Computed values

## Mg₅ZnO₆ in #12
DFT-PBE results
unit cell volume: 232.4 Å³
number of formula units Z: 2

## Hg₄SSeTe₂ in #156
PET-OMAD-S (machine-learned potential) results
conventional cell volume (16 atoms): 492.0 Å³
volume per atom: 30.75 Å³

## chalcopyrite CuAlS₂
r2SCAN+rVV10 results
unit cell volume: 291.0 Å³
number of formula units Z: 4

## PtGe in #216
SevenNet-0 (machine-learned potential) results
unit cell volume: 177.8 Å³
number of atoms in the cell: 8

## ordered Mg₀.₅Cd₀.₅Te in #156
DFT (LDA) results
unit cell volume: 131.3 Å³
number of atoms in the cell: 4

## SnSi₇ in #160
PET-OMAD-S (machine-learned potential) results
unit cell volume (hexagonal axes): 518.3 Å³
number of formula units Z: 3

## RbTaO₃ in #160
DFT (r2SCAN) results
volume of the unit cell (hexagonal axes): 199.0 Å³
number of atoms in the cell: 15

## NaCl-type LaS
CHGNet 0.3.0 (machine-learned potential) results
volume of the conventional unit cell: 203.0 Å³
number of atoms in the cell: 8

## La₂ScNiPt₂C₄ in #123
DFT (r2SCAN) results
unit-cell volume (10 atoms): 169.0 Å³

## CaNi₄O₈ in #166
r2SCAN+U results
conventional cell volume (hexagonal axes): 464.9 Å³
number of formula units Z: 3

## TiFeIrZn in #216
r2SCAN+rVV10 results
remark: doubtful
cell volume V (16 atoms): 217.2 Å³

## Ti₂Pt₂In in #127
DFT (r2SCAN) results
unit cell volume (Z = 2): 171.2 Å³

## Pb₄SSe₂Te in #119
DFT-PBEsol results
unit cell volume (16 atoms): 466.0 Å³
volume per atom: 29.13 Å³

## VIrSi in #189
OFR2 results
remark: doubtful
unit-cell volume: 124.2 Å³
number of atoms in the cell: 9

## C8H12Cl4N4O2V2 in P-1
rVV10 results
cell volume V (Z = 1): 416.2 Å³

## GaAl₂C in #194
MACE-MPA-0 (machine-learned potential) results
cell volume: 109.4 Å³
number of formula units Z: 2
volume per atom: 13.68 Å³

## SrMgAu2Sn in I-4m2
DFT-PBEsol results
volume of the unit cell: 236.7 Å³
number of formula units Z: 2

## InNbO₄ in #13
r2SCAN+rVV10 results
volume of the unit cell: 143.9 Å³
number of formula units Z: 2

## VS₂ in #164
r2SCAN+D3(BJ) results
unit-cell volume (3 atoms): 50.88 Å³

## Na₂Pb₂S₃ in #12
r2SCAN+rVV10+SOC results
volume of the conventional unit cell (Z = 2): 391.1 Å³
volume per atom: 27.93 Å³

## K2MgSnSe4 in I-42m
HSEsol results
unit cell volume: 437.0 Å³
number of atoms in the cell: 16

## ordered Sn₀.₂₅Si₀.₇₅ in #63
SCAN+rVV10 results
unit cell volume (16 atoms): 370.5 Å³
volume per atom: 23.16 Å³

## β-Nb₂N
DFT (r2SCAN) results
unit cell volume (9 atoms): 121.2 Å³

## Ta₂Ti₂GeSi in #99
SOGGA results
cell volume (6 atoms): 92.73 Å³

## Ta₂NbVO₁₀ in #6
MACE-MPA-0 (machine-learned potential) results
cell volume V: 243.0 Å³
number of formula units Z: 1

## BiSbS₂I₂ in #31
PBE+D3 results
unit-cell volume (12 atoms): 376.8 Å³
volume per atom: 31.40 Å³

## La5Au in P4/mmm
DFT-PBEsol results
volume of the conventional unit cell (6 atoms): 185.7 Å³

## CsRbCaH₄ in #63
DFT (r2SCAN) results
volume of the conventional unit cell: 626.3 Å³
number of formula units Z: 4
volume per atom: 22.37 Å³

## PtCu₆ in #148
DFT-PBEsol results
unit cell volume (hexagonal axes): 250.7 Å³
number of formula units Z: 3
volume per atom: 11.94 Å³

## Na₂SrGeI₆ in #146
PET-OMat-S (machine-learned potential) results
volume of the conventional unit cell (hexagonal axes): 1223 Å³
number of formula units Z: 3

## InGeAsS in #160
r2SCAN+rVV10 results
unit cell volume (hexagonal axes, 12 atoms): 303.6 Å³
volume per atom: 25.30 Å³

## chalcopyrite CuGaS2 in I-42d
MACE-MPA-0 (machine-learned potential) results
conventional cell volume (16 atoms): 307.3 Å³
volume per atom: 19.20 Å³